First-principles data

When tetragonal La₂Ni₂SnSiAs₂ [P4mm, No. 99] (+1% biaxial strain in the (001) plane, other dimensions held) is calculated with PBEsol+DMFT, the Sommerfeld coefficient γ is 13.624 mJ/(mol K²). When rhombohedral WTi₅ZrN₇ [R3m, No. 160] is calculated with PBEsol+DMFT, the Sommerfeld coefficient γ is 16.91 mJ/(mol K²). We ran PBEsol+DMFT on tetragonal SrNiSn₂Ge [I4mm, No. 107] and found that its Sommerfeld coefficient γ is 3.585 mJ/(mol K²). We ran PBEsol+DMFT on Rh2PdZn3 [P4/mmm] and found that its Sommerfeld coefficient γ is 5.778 mJ/(mol K²). We ran PBEsol+DMFT on tetragonal NbNi₂ [I4/mmm, No. 139] and found that its Sommerfeld coefficient γ is 4.608 mJ/(mol K²). When orthorhombic CrCo(001) surface [Pmma, No. 51] (17.2 Å film) is calculated with PBEsol+DMFT, the Sommerfeld coefficient γ is 8.044 mJ/(mol K²). We ran PBEsol+DMFT on Ni₃In₂Se₂ shandite (at 16 GPa) and found that its Sommerfeld coefficient γ is 9.744 mJ/(mol K²). We ran PBEsol+DMFT on Co8Ni3 [C2/m] and found that its Sommerfeld coefficient γ is 205.6 mJ/(mol K²). We ran PBEsol+DMFT on Ti₂ZnN MAX phase and found that its Sommerfeld coefficient γ is 5.980 mJ/(mol K²). When Fe4CoNi3B4 [Amm2] is calculated with PBEsol+DMFT, the Sommerfeld coefficient γ is 136.0 mJ/(mol K²). When orthorhombic CoTeI [Pmmn, No. 59] (+0.8% uniaxial strain along [100]) is calculated with PBEsol+DMFT, the Sommerfeld coefficient γ is 3.723 mJ/(mol K²). When orthorhombic Ni₃GeSe₄ [Amm2, No. 38] is calculated with PBEsol+DMFT, the Sommerfeld coefficient γ is 28.616 mJ/(mol K²). When the (100) surface of Pd5Se [C2/m] (3.8 Å film) is calculated with PBEsol+DMFT, the Sommerfeld coefficient γ is 20.952 mJ/(mol K²). When trigonal CoAl₅(101̄0) surface [P3̄m1, No. 164] (4.9 Å film) is calculated with PBEsol+DMFT, the Sommerfeld coefficient γ is 18.096 mJ/(mol K²). We ran PBEsol+DMFT on Ta2Mn [I4/mmm] and found that its Sommerfeld coefficient γ is 3.222 mJ/(mol K²). When Ta3NbCN3 [Pm] is calculated with PBEsol+DMFT, the Sommerfeld coefficient γ is 8.304 mJ/(mol K²).